compound; symmetry; case; theory; result
Li8PbO6; R-3; interstitial O, in the growth that favours it most; r2SCAN with HSE06 band edges; "charge-state +1 formation energy (EF at the VB maximum) 1.23 eV; charge-state 0 formation energy (EF at the VB maximum) 2.28 eV; charge-state -1 formation energy (EF at the VB maximum) 5.87 eV; charge-state -2 formation energy (EF at the VB maximum) 8.70 eV"
hexagonal cesium cadmium bromide; -; cadmium-site silver, in the growth that favours it most; r2SCAN+rVV10 with HSE06 band edges; "charge-state +1 formation energy (EF at the VB maximum) 0.52 eV; charge-state 0 formation energy (EF at the VB maximum) 1.11 eV; charge-state -1 formation energy (EF at the VB maximum) 2.46 eV; charge-state -2 formation energy (EF at the VB maximum) 6.85 eV; charge-state -3 formation energy (EF at the VB maximum) 10.83 eV"